Simulation summary

zinc-blende GaAs [F-43m], W on Ga's site by r²SCAN with HSE06 band edges -> unpaired electrons (charge +1) 2
ScNbO4 [C2/m] by r²SCAN -> bulk modulus 166 GPa
PdTe$_{2}$ [P$\bar{3}$m1, No. 164], -2.25% uniaxial strain along [0001], other dimensions held by PBEsol -> lowest optical phonon at the zone centre (negative if imaginary) 81.69 cm⁻¹
TlAgS [Pnma], (001) surface, ending in Ag over S, from the bulk band edges by r²SCAN -> surface electron affinity 3.27 eV